Formula, Symmetry, Theory, Result
Ag₂In₂TeSe₃, C2, r²SCAN+rVV10, electron occupation of the 4d subshell per silver atom 9.9; band center ε_4d − E_VBM of occupied Ag states -3.41 eV; electron occupation of the 5s subshell per indium atom 1.1; band center ε_5s − E_VBM of occupied In states -6.27 eV; electron occupation of the 5p subshell per indium atom 1.6; electron occupation of the 5s subshell per tellurium atom 1.7
BiCu₂F₈, I222, r²SCAN+U, electron occupation of the 6s subshell per bismuth atom 1.5; DOS-weighted average of E − EF over occupied Bi 6s states -7.87 eV; electron occupation of the 6p subshell per bismuth atom 0.9; DOS-weighted average of E − EF over occupied Bi 6p states -4.85 eV; electron occupation of the 3d subshell per copper atom 9.1; DOS-weighted average of E − EF over occupied Cu 3d states -3.08 eV
K3NaIrO6, R-3c, r2SCAN, electron occupation of the 3p subshell per potassium atom 5.9; band center ε_3p − E_VBM of occupied K states -12.30 eV; electron occupation of the 5d subshell per iridium atom 5.6; band center ε_5d − E_VBM of occupied Ir states -6.37 eV; electron occupation of the 2p subshell per oxygen atom 4.9; band center ε_2p − E_VBM of occupied O states -2.41 eV
C17H12O4, P-1, r²SCAN+rVV10, electron occupation of the 2p subshell per carbon atom 2.7; band center ε_2p − E_VBM of occupied C states -4.77 eV; electron occupation of the 1s subshell per hydrogen atom 0.7; band center ε_1s − E_VBM of occupied H states -5.46 eV; electron occupation of the 2p subshell per oxygen atom 4.5; band center ε_2p − E_VBM of occupied O states -3.90 eV
La2FeCo2, Immm, r2SCAN, electron occupation of the 5d subshell per lanthanum atom 2.5; DOS-weighted average of E − EF over occupied La 5d states -1.91 eV; electron occupation of the 4f subshell per lanthanum atom 0.2; DOS-weighted average of E − EF over occupied La 4f states -1.33 eV; electron occupation of the 3d subshell per iron atom 6.7; DOS-weighted average of E − EF over occupied Fe 3d states -2.68 eV